Simulation summary

r2SCAN+rVV10 gives Cd28O5S23 in P-4m2 a total moment μ_tot of 0.00 μB per formula unit. DFT (r2SCAN) predicts that Be32Se31S in P-43m has a net magnetic moment of 0.00 μB/formula unit. DFT (r2SCAN) gives Zr2Ni3Si4 in Cmce a total spin moment of 0.00 μB/formula unit. DFT-PBEsol predicts that magnesium copper sulfide (Mg3CuS4) in P-6m2 (remark: doubtful; another spin order may be lower) has a magnetic moment of 0.95 μB/formula unit. rev-vdW-DF2 predicts that WSiP3 in P3m1 has a net magnetic moment of 0.00 μB/formula unit. r2SCAN+rVV10 predicts that Na2Be3Al2F14 in P1 has a total magnetic moment of 0.00 μB per formula unit. optB86b-vdW gives manganese selenide (Mn3Se4) in Fd-3m (remark: not the ground state; doubtful: the result may owe much to the strain of another method's geometry) a magnetic moment of 12.94 μB/formula unit. DFT-PBE gives tantalum nitride (Ta4N5) in I4/m a magnetic moment per formula unit of 0.00 μB. r2SCAN+SOC gives VCd3 intermetallic in Pm-3m (remark: another spin order may be lower) a total spin moment of 3.03 μB per formula unit. DFT-PBEsol predicts that FeCo5Ga4 intermetallic in P4/mmm has a magnetic moment per formula unit of 5.38 μB. DFT (r2SCAN) gives barium copper rhodium nitride (Ba2CuRhN2) in C2/c a total magnetic moment per formula unit of 0.00 μB. r2SCAN+rVV10 predicts that Ca2LaIr intermetallic in Pnma has a net moment of 0.00 μB/formula unit. r2SCAN+rVV10 gives CaGdHg2 in Fm-3m a total moment μ_tot of 0.00 μB per formula unit. DFT (r2SCAN) gives Cu3AgZn4 intermetallic in Im-3m a magnetic moment of 0.00 μB/formula unit. DFT (r2SCAN) predicts that lead hafnium oxide (Pb7Hf3O20) in P2/c has a magnetic moment of 0.00 μB per formula unit. r2SCAN+D4 gives La(OH)3 in Pmn2_1 a magnetic moment per formula unit of 0.00 μB. r2SCANh gives MnH2 in Fm-3m a magnetic moment of 3.68 μB per formula unit. DFT (r2SCAN) predicts that calcium lanthanum tantalum nitride (CaLa2Ta2N6) in I4/mmm has a magnetic moment per formula unit of 0.00 μB. DFT-PBE gives gadolinium copper silicide (GdCu2Si2) in I4/mmm a net moment of 0.00 μB/formula unit. DFT (r2SCAN) gives MgRh4ZnTe2 in P4mm a net magnetic moment of 0.00 μB per formula unit. DFT (r2SCAN) predicts that barium strontium manganese oxide (BaSrMnO4) in I4mm has a total magnetic moment per formula unit of 0.00 μB. hybrid DFT (HSE06) predicts that lead palladium fluoride (PbPdF4) in I4/mcm has a magnetic moment of 0.00 μB per formula unit. DFT (r2SCAN) gives Ca3MgHf3ZrO12 in P1 a total magnetic moment of 0.00 μB per formula unit. r2SCAN+U gives yttrium iron oxide (Y3FeO6) in R-3 a net moment per formula unit of 0.00 μB. DFT (r2SCAN) predicts that Li2BeGeSe4 in I-4 has a magnetic moment per formula unit of 0.00 μB. DFT (r2SCAN) predicts that copper silver nickel oxide (CuAg2Ni3O6) in C2/m (remark: another spin order may be lower) has a net moment per formula unit of 3.0 μB. DFT (r2SCAN) predicts that In2GaO4(OH) in Pmn21 has a total spin moment per formula unit of 0.00 μB. DFT (r2SCAN) gives molybdenum iron antimonide (MoFe4Sb4) in I4/m a total magnetic moment per formula unit of 0.00 μ_B. PBE+U gives magnesium manganese chromium oxide (MgMnCr4O8) in I-4m2 (remark: another spin order may be lower) a magnetic moment of 5.00 μB per formula unit. vdW-DF-cx gives MnSiO3 clinopyroxene (remark: in its own antiferromagnetic order) a net moment per formula unit of 0.00 μB. r2SCAN+U gives KCo(CO3)2 in R-3 a magnetic moment of 0.00 μB/formula unit. DFT-PBEsol predicts that Ba2PrSbO6 in R-3 (remark: other calculations of this phase find no net moment) has a total spin moment per formula unit of 2.0 μB.